* orthorhombic CaFe2(PO4)2(OH) (#55): r2SCAN+U energy above hull (E_hull) 0.0 meV/atom, mass per unit volume 3.59 g cm⁻³ [observed: density 3.615 g/cm³ (melonjosephite, X-ray cell)]